## orthorhombic CaGaNO (Pca2_1, #29)
DFT-HSE06 results
calculated minimum direct band gap: 3.099 eV

## monoclinic Sr5N2Se2 (C2/m, #12)
DFT-HSE06 results
calculated direct band gap: 1.74 eV
calculated fundamental gap including spin–orbit effects: 1.55 eV

## Sr2AgSb (Amm2)
DFT-HSE06 results
calculated energy band gap: 0.00 eV

## monoclinic Na2(SH)I (P2_1/m, #11)
DFT-r2SCAN results
second-order elastic constant C11: 33.8 GPa
second-order elastic constant C12: 12.2 GPa
second-order elastic constant C13: 12.1 GPa
second-order elastic constant C22: 33.2 GPa
second-order elastic constant C23: 17.0 GPa
second-order elastic constant C33: 31.5 GPa

## tetragonal Sr2La (P4/nmm, #129), spin-orbit: if heavy
r2SCAN with the coupling to phonons results
r2SCAN electronic specific heat coefficient γ, including any spin-orbit correction: 13.54 mJ/(mol K²)

## CaMn2C2 (I4/mmm)
DFT-r2SCAN results
bulk resistivity times mean free path along the axis where the product is largest: 160 ×10⁻¹⁶ Ω m²

## Ge(111) covered by Sn
DFT-r2SCAN results
interfacial energy: 0.346 J m-2

## rhombohedral KNbO3 (R3m, #160)
HSE06+BSE results
exciton binding energy (lowest direct state): 0.577 eV
spectral position of the lowest-energy bright exciton: 4.055 eV
real part of the complex refractive index at 589 nm with excitonic effects: 2.339
experiment: KNbO3 (Amm2): refractive index = 2.3

## CrB-type ThPt
DFT-r2SCAN results
CIE L*: 76
CIELAB a*: 0.00
colour coordinate b*: 13
C* value in CIELAB color space: 13

## Li4Ba2Fe2Al2As5P (Pmm2)
DFT-r2SCAN results
incompressibility: 54 GPa

## trigonal MgCdSnS3 (P3m1, #156)
DFT-PBEsol results
remark: doubtful
total (electronic + ionic) dielectric constant: 46.1

## CuAu(101)/LiCl(001) interface
r2SCAN+rVV10 results
remark: this method failed a lab check: a work of adhesion's change between two substrates
ideal work of separation (W_sep): 0.38 J m-2
work of adhesion (lesser of the work of separation and twice the metal surface energy): 0.38 J m-2
contact angle θ: 137 deg

## CdZnS (Cd fraction 0.375) (P6_3mc, #186), random mixed crystal
r2SCAN+rVV10 results
heat of formation: -0.89 eV atom⁻¹

## monoclinic Tl3MoBr7 (Cm, #8)
r2SCAN+U+rVV10 results
average Bader volume per Tl atom: 30.2 Å3
average Bader volume per Mo atom: 15.1 Å3
average Bader volume per Br atom: 34.2 Å3

## MnFeB (C2/c)
DFT-r2SCAN results
incompressibility: 186 GPa

## orthorhombic CsCdP3O9 (Pnma, #62)
r2SCAN shifted to the HSE06 gap results
direct optical absorption onset E_onset at 1 μm⁻¹: 7.49 eV
calculated offset of the absorption onset above the band gap: 1.07 eV
direct optical absorption onset E_onset at 10 μm⁻¹: 8.10 eV
direct absorption coefficient at 589 nm: 0.00 per μm
theoretical maximum power conversion efficiency of a 0.5 μm thick solar cell from direct absorption: 0.0 %